Computed values

## Y2Cu2S3 (yttrium copper sulfide) (R-3m, No. 166), (0001) slab
r2SCAN results
surface energy σ: 0.26 J/m²

## Mg2Ag4Ga (P1)
r2SCAN results
mean atomic volume: 17.8 A^3/atom

## Sn4GeS4Se6 (P3m1, No. 156)
rev-vdW-DF2 results
mean atomic volume: 24.2 A^3/atom

## Na2Ti2As2O (I4/mmm, No. 139)
HSE06 results
largest sphere-integrated Ti moment magnitude: 0.55 Bohr magnetons